At the PET-MAD-S 1.6 (machine-learned potential) level, Hg5Se2Te3 [R3m] shows a unit cell volume (hexagonal axes) of 996.0 Å³ and a number of formula units Z of 3.
At the r²SCAN level, Sr4PdCu3 [P-6m2, no. 187] shows a unit cell volume of 254.3 Å³, a number of formula units Z of 1 and a volume per atom of 31.79 Å³.
According to GGA-PBEsol, HfZr2Ag [P4/mmm, no. 123] has a unit cell volume of 82.55 Å³, a number of atoms in the cell of 4 and a volume per atom of 20.64 Å³.
At the vdW-DF3-opt1 level, TaNiGa [Cmcm] shows a unit cell volume (Z = 4) of 168.3 Å³.
At the r2SCAN+U level, NiP3O9 [P-1, no. 2] shows a unit cell volume of 319.0 Å³ and a number of atoms in the cell of 26.
At the GGA-PBE level, NaLi2CuS2 [P-6m2, no. 187] shows a unit cell volume (Z = 1) of 95.94 Å³.
At the GGA-PBEsol level, BeCd4Te5 [I-4, no. 82] shows a unit cell volume of 625.9 Å³ and a number of atoms in the cell of 20.
At the r2SCAN+rVV10 level, ordered CdTe0.5S0.5 [P-4m2, no. 115] shows a unit cell volume (4 atoms) of 118.2 Å³.
At the r²SCAN level, Cs2AuTlI6 [P4/mmm, no. 123] shows a unit cell volume of 437.9 Å³, a number of formula units Z of 1 and a volume per atom of 43.79 Å³.
At the r²SCAN level, GaAl2Sb3 [I-4m2, no. 119] shows a unit cell volume (Z = 2) of 352.1 Å³.
At the GGA-PBE level, Hf2MoCN2 [P3m1, no. 156] shows a unit cell volume of 68.70 Å³ and a number of formula units Z of 1.
At the r²SCAN level, Sc17Ti4Ta4C21 [P-1] shows a unit cell volume of 611.3 Å³ and a number of atoms in the cell of 46.
According to r²SCAN, La2AgZn3Sn4 [P-4m2, no. 115] has a unit cell volume of 238.2 Å³ and a number of formula units Z of 1.
At the SG4 level, Cu2HfAs2 [P-3m1, no. 164] shows a unit cell volume of 82.60 Å³ and a number of formula units Z of 1.
At the MACE-MPA-0 (machine-learned potential) level, Al3BNP3 [Amm2, no. 38] shows a unit cell volume of 247.3 Å³ and a number of formula units Z of 2.
According to r2SCAN+rVV10, Ge2In2STe4 [P-3m1] has a unit cell volume of 249.1 Å³, a number of formula units Z of 1 and a volume per atom of 27.68 Å³.
According to r²SCAN, Hf2MoPb [P4/mmm] has a unit cell volume (Z = 1) of 81.27 Å³ and a volume per atom of 20.32 Å³.
At the GGA-PBE level, SnSe [P213, no. 198] shows a unit cell volume (Z = 4) of 271.2 Å³ and a volume per atom of 33.90 Å³.
At the r2SCAN+rVV10 level, CaIn3 [P63/mmc] shows a unit cell volume (Z = 2) of 203.0 Å³.
According to r2SCAN+SOC, LaHgS2 [Pmma, no. 51] has a unit cell volume (Z = 2) of 202.6 Å³.
According to PBE+D3(BJ), HfTiN2Cl2 [P21/m] has a unit cell volume of 215.2 Å³ and a number of formula units Z of 2.
At the GGA-PBEsol level, Sr2CuAg [P4/mmm, no. 123] shows a unit cell volume of 106.8 Å³ and a number of atoms in the cell of 4.
At the r²SCAN level, perovskite CaZrS3 [Pnma] shows a unit cell volume of 445.2 Å³ and a number of atoms in the cell of 20.
According to GGA-PBEsol, Fe3Pd4Co [I4/mmm] has a unit cell volume (Z = 2) of 209.3 Å³ and a volume per atom of 13.08 Å³.
At the LDA level, Ta5MoC3N3 [P3m1] shows a unit cell volume (Z = 1) of 124.5 Å³.
At the GGA-PBE level, SnPbC2Si12 [R3m, no. 160] shows a unit cell volume (hexagonal axes) of 924.8 Å³, a number of formula units Z of 3 and a volume per atom of 19.27 Å³.
At the GGA-PBEsol level, NaAu2Ag2P4 [P-3m1] shows a unit cell volume (9 atoms) of 185.1 Å³.
According to r²SCAN, SmMnCoSiC [Cmc21, no. 36] has a unit cell volume of 282.8 Å³, a number of atoms in the cell of 20 and a volume per atom of 14.14 Å³.
At the r²SCAN level, RbCaCl3 [Pm-3m, no. 221] shows a unit cell volume of 154.8 Å³ and a number of atoms in the cell of 5.
According to r2SCAN+rVV10, Ta2SiTe4 [P-1, no. 2] has a unit cell volume (Z = 2) of 360.5 Å³.
At the GGA-PBEsol level, Tc5Si3 [I4/mcm, no. 140] shows a unit cell volume (Z = 4) of 421.1 Å³.
At the r²SCAN level, Cu4Si2SeSTe4 [Cm, no. 8] shows a unit cell volume of 563.9 Å³, a number of formula units Z of 2 and a volume per atom of 23.50 Å³.